Calculated properties

Pt$_2$CdSi (space group Pmmn) by r2SCAN -> colour CIELAB (L*) 77, colour CIELAB (a*) -1, colour CIELAB (b*) 0.00, colour CIELAB (C*) 1
Mg2MnTaO6 (space group P21/m) by HSE06 -> calculated band gap 2.35 eV
Zr$_9$Re$_4$P (space group P6$_3$/mmc) by r2SCAN -> formation energy -0.45 eV/atom
Pt3TeO8 (space group P63mc) by HSE06 -> calculated band gap 1.33 eV
Sc$_3$Ir$_2$Ga (space group P4/mmm) by r2SCAN -> formation energy -0.97 eV/atom
Hf$_2$RuPdSb$_2$ (space group I$\bar{4}$2d) by r2SCAN -> electron density of states mass 1.2 m_e, effective density of conduction states at 300 K 3.5e+19 per cm³, distance to the next conduction band 0.00 eV, hole mass 0.55 m_e, hole density of states mass 1.5 m_e, effective density of valence states at 300 K 4.8e+19 per cm³
MgZnTeSe (space group R3m), temperature: 300, mass of: Mg, mass: 114.8 by Boltzmann equation in r2SCAN+rVV10, with Mg's mass set to 114.8 -> share of the lattice thermal conductivity that is tunnelling between modes at 300 K by the Boltzmann equation in r2SCAN, with one element's mass changed 0.72 %, share of the heat-carrying phonons' scattering that is by four-phonon collisions at 300 K by the Boltzmann equation in r2SCAN, with one element's mass changed 14.1 %, free path beyond which half of the heat is carried at 300 K by the Boltzmann equation in r2SCAN, with one element's mass changed 102.7 nm, lattice thermal conductivity along a at 300 K by the Boltzmann equation in r2SCAN, with one element's mass changed 11.20 W/(m K), lattice thermal conductivity along b at 300 K by the Boltzmann equation in r2SCAN, with one element's mass changed 11.20 W/(m K), lattice thermal conductivity along c at 300 K by the Boltzmann equation in r2SCAN, with one element's mass changed 8.35 W/(m K)
RbKH$_2$S$_2$O$_6$ (space group P$\bar{1}$), 2 + 2 superlattice by HSE06 -> mean distance from Rb to its 8 nearest neighbours 3.037 Å
Mo$_2$GaC (space group C2/m) by HSE06 -> calculated band gap 0.00 eV; vs measured: Mo2GaC (MAX phase, P63/mmc): band gap 0 eV (a metal, no gap)
CoNiGaGe$_2$ (space group P3m1) by PBEsol -> volume 13.6 Å³/atom
tetragonal thallium indium selenide, conduction-band electrons by HSE06 + SOC -> Seebeck coefficient at 600 K (doping 1e+18 per cm³) -484 μV/K, Seebeck coefficient at 600 K (doping 1e+19 per cm³) -290 μV/K, Seebeck coefficient at 600 K (doping 1e+20 per cm³) -128 μV/K
Ag$_{16}$RhSn$_7$Te$_8$S$_{16}$ (space group P1) by r2SCAN+rVV10 -> bulk modulus 41 GPa
MgTi2Nb (space group P4/mmm), (110) surface, 9.3 Å film by r2SCAN -> work function 4.27 eV
KRhF$_6$ (space group R$\bar{3}$), at 20 GPa by r2SCAN -> lowest optical phonon at the zone centre (negative if imaginary) -222.6 cm⁻¹
orthorhombic Ag$_3$Sn (001) on matlockite-type BaHCl (001) by r2SCAN+rVV10 (remark: this method failed a lab check: work of separation) -> work of separation 0.33 J/m²
Ta6AuC4Sb (space group Pmmn) by r2SCAN -> formation energy -0.55 eV/atom